Computed values

## KMn₄Sb₂As [P4/mmm]
DFT-PBE results
volume of the conventional unit cell: 187.4 Å³
number of formula units Z: 1

## Cd₃Se₂S [Imm2]
DFT (LDA) results
volume of the conventional unit cell: 315.3 Å³
number of atoms in the cell: 12
volume per atom: 26.28 Å³

## scheelite-type calcium tungstate
DFT-r2SCAN results
volume of the conventional unit cell: 314.1 Å³
number of formula units Z: 4

## K3TaTe4 [Pnma]
r2SCAN+rVV10 results
volume of the conventional unit cell (32 atoms): 1234 Å³